First-principles data

At the DFT-r2SCAN level, Na2YBiTe3Se (space group Pm) shows an average volume per atom of 31 Å^3/atom.